DFT results

| crystal | symmetry | method | remark | net magnetic moment [μB/formula unit] |
|---|---|---|---|---|
| orthopyroxene-type MnGeO₃ | - | r2SCAN+D4 | in its own antiferromagnetic order | 0.00 |
| Li5AgAs2 | P-4m2 | HSE06 hybrid DFT | - | 0.00 |
| Nb₃Ti | Cmcm | r2SCAN meta-GGA | the magnetic order is undecided | 0.41 |
| FeTe | Fm3̄m | DFT (PBEsol) | not the ground state; doubtful | 2.80 |
| SnCu₂GeO₆ | Pmm2 | r2SCAN meta-GGA | not the ground state | 2.0 |
| AuAgCs₂ | Cmcm | r2SCAN meta-GGA | - | 0.00 |
| Zn2SnSe4 | I-4 | r2SCAN meta-GGA | - | 0.00 |
| InIrRuHf | F4̄3m | DFT (PBEsol) | - | 0.00 |
| ZnNi₆Hf | P6̄m2 | r2SCAN meta-GGA | another spin order may be lower | 0.78 |
| LiGaO2 | I-42d | HSE06 hybrid DFT | - | 0.00 |
| Fe₂Ba₂O₅ | C2 | r2SCAN+rVV10 | - | 0.00 |
| InNaS₂ | Pna2₁ | r2SCAN meta-GGA | - | 0.00 |
| PuRbBr₅ | C2/c | r2SCAN+rVV10 | - | 0.00 |
| PtNb₁₄Ti | Cmmm | r2SCAN meta-GGA | - | 1.41 |
| SnGaZnCu₄Mn | P4/mmm | WC | another spin order may be lower | 3.75 |
| PdNi₂O₄ | Cmmm | DFT (PBEsol) | not the ground state | 3.16 |
| AlBeMn₂ | Fm3̄m | r2SCAN meta-GGA | - | 6.34 |
| Zr₃₁SiN₃₂ | Pm3̄m | r2SCAN meta-GGA | - | 0.00 |
| VAlO₄ | Cmcm | r2SCAN meta-GGA | - | 0.00 |
| Ni₃CoCa₂ | R3̄m | r2SCAN meta-GGA | - | 2.12 |
| NbIO₆ | R3̄ | r2SCAN+rVV10 | - | 0.00 |
| InGd₃O | P4̄m2 | HSE06 hybrid DFT | - | 0.00 |
| TiSc₂N₃ | I4/mmm | r2SCAN meta-GGA | - | 0.00 |
| Lu4Ir7Si6 | Im-3m | r2SCAN meta-GGA | - | 0.00 |
| RbMnCrTe3 | P3m1 | r2SCAN+rVV10 | the magnetic order is undecided | 8.00 |
| AlMgLiF₆ | P3̄1c | r2SCAN meta-GGA | - | 0.00 |
| Ag₅Ti | P4/mmm | PBEsol+SOC | another spin order may be lower | 1.00 |
| PtRhMnSc | F4̄3m | DFT-LDA | - | 4.55 |
| CoFe₃B₄ | Pm | r2SCAN meta-GGA | other calculations of this phase find no net moment | 4.10 |
| CuLiPt₂Mn₄ | C222 | BEEF-vdW | - | 0.17 |
| Mg₃LaH₈ | Pm3̄m | r2SCAN meta-GGA | - | 0.00 |
| MnMgO₃ | R3̄ | r2SCAN meta-GGA | - | 0.00 |